DFT results

tetragonal Ca2FeO4 (I4/mmm, no. 139) was studied in r2SCAN+U, where its R at λ = 450 nm equals 27 %, its R at λ = 550 nm equals 16 %, its R at λ = 633 nm equals 12 % and its R at λ = 650 nm equals 11 %.
Within r2SCAN, monoclinic La8Co2C (C2/m, no. 12) is found to have a d ln μ/d ln V of the magnetic moment μ of 3.62 and an inverse volume compressibility of 20.3 GPa.
hexagonal HfPtGa (P-62c, no. 190) was studied in r2SCAN, where its CIELAB lightness equals 78, its color coordinate a* equals 0.00, its CIE b* equals 0.00 and its CIE 1976 a,b chroma equals 0.00.
La2B4O9 (P-1) was studied in r2SCAN, where its ratio of bulk to shear moduli (K/G) equals 1.88, its longitudinal sound velocity equals 6.97 km/s, its shear wave velocity equals 3.89 km/s, its average sound velocity equals 4.33 km/s, its Debye temperature equals 592 K and its minimum lattice thermal conductivity κ_min equals 1.7 W/m·K.
MoC (11-20) on triclinic HfZrO4 (101) [baddeleyite (-101)], coincidence cell 2 was studied in r2SCAN+rVV10, where its minimum interfacial distance equals 1.96 angstrom and its dipole potential step across the interface equals -0.0107 eV.
monoclinic MgHgTe2 (C2/m, no. 12) was studied in PBEsol, where its wavenumber of the lowest-lying optical phonon at the Brillouin zone centre (negative if imaginary) equals -34.33 1/cm.
Within r2SCAN+rVV10, rhombohedral CdTe (R-3m, no. 166) (remark: elastically unstable) is found to have a mass density of 5.41 g/cm^3. In the lab, CdTe (F-43m) shows a density of 5.849 g/cm³.
Within HSE06, monoclinic Ag5Co2F12 (C2/m, no. 12) is found to have a calculated lowest direct bandgap of 1.60 eV.
Within r2SCAN+U, the (100) face of monoclinic Cs2NaCoF6 (C2/m, no. 12) (top layer Cs, then F, from the bulk band edges) is found to have a VBM depth below vacuum of 6.29 eV.
Within r2SCAN, orthorhombic Zr2N2Te (Immm, no. 71) (+2% biaxial strain parallel to (001)) is found to have a strong-absorption onset (α = 10 μm⁻¹) of 2.536 eV, a 589 nm reflectivity of 32.26 %, a n(589 nm) of 3.626, an absorption index k at 589 nm of 0.107, a n(193 nm) of 2.164 and an absorption index k at 193 nm of 1.490.
Zr3Hf5Si8 (Pm) was studied in PET-MAD-S 1.6 (machine-learned potential), where its bulk elastic modulus equals 136 GPa.
Si50N50 glass (density 2.854 g/cm³) was studied in r2SCAN+rVV10 (remark: a learned potential made the glass; this method failed its lab check; its conductivities tend to be low), where its AF thermal conductivity at 100 K equals 0.492 W/m·K, its AF thermal conductivity at 150 K equals 0.780 W/m·K, its AF thermal conductivity at 200 K equals 0.994 W/m·K, its AF thermal conductivity at 250 K equals 1.15 W/m·K, its AF thermal conductivity at 400 K equals 1.40 W/m·K and its AF thermal conductivity at 500 K equals 1.48 W/m·K.
NaBiO3 (0001) on hexagonal MoS2 (0001) was studied in r2SCAN+rVV10, where its ideal work of separation equals 0.327 J m-2, its minimum interfacial distance equals 2.99 angstrom and its dipole potential step across the interface equals -0.693 eV.
Within r2SCAN, from the optical spectrum, tetragonal Pt2AlSi3 (P-4m2, no. 115) is found to have an intraband plasma frequency of 5.63 eV.
A neutral Si vacancy defect (VSi) in orthorhombic LaNi4Si (Cmmm, no. 65) (36-atom supercell) was studied in r2SCAN, where its average displacement of first-nearest-neighbor atoms away from the defect site equals 0.032 angstrom and its maximum host-atom displacement equals 0.129 angstrom.
Within r2SCAN+rVV10, monoclinic K6HBr5 (C2/m, no. 12) is found to have a 3p-projected electron count per K site in the occupied bands of 6.0, an occupied K 3p band center relative to the valence band maximum of -12.81 eV, a 1s-projected electron count per H site in the occupied bands of 1.6, an occupied H 1s band center relative to the valence band maximum of -0.03 eV, a 4p-projected electron count per Br site in the occupied bands of 5.8 and an occupied Br 4p band center relative to the valence band maximum of -1.89 eV.
LaRu2 (111) on PbTe (111) was studied in r2SCAN+rVV10 (remark: this method failed a lab check: work of separation), where its ideal work of separation equals 2.22 J m-2.
Within r2SCAN, monoclinic Mn20Si12C (P2/m, no. 10) is found to have a mean atoms-in-molecules (AIM) charge on Mn of 0.42 e, a mean atoms-in-molecules (AIM) charge on Si of -0.58 e and a mean atoms-in-molecules (AIM) charge on C of -1.37 e.
Within r2SCAN, Ba2NdCu3O6 (P4/mmm) is found to have a ratio of bulk to shear moduli (K/G) of 2.25, a longitudinal sound velocity of 5.04 km/s, a shear wave velocity of 2.66 km/s, an average sound velocity of 2.98 km/s, a Debye temperature of 359 K and a minimum lattice thermal conductivity κ_min of 0.95 W/m·K.
Within PBE, monoclinic CrCl3 (C2/m, no. 12) is found to have a formation energy of -1.18 eV/atom. Measurements on CrCl3 (C2/m) find a formation enthalpy of -570.3 kJ/mol (monoclinic, 298 K).
Within r2SCAN, orthorhombic Mg3AgGa4 (Immm, no. 71) is found to have an average volume per atom of 18.8 Å3/atom.
Hf6CuP2 (P-62m) was studied in r2SCAN, where its calculated band gap with SOC equals 0.00 eV.
hexagonal Ni5Si3 (P63/mcm, no. 193) was studied in r2SCAN, where its bulk elastic modulus equals 188 GPa.
trigonal Ti2Sn3C5 (P3m1, no. 156) was studied in HSE06, where its calculated Eg^dir equals 2.391 eV.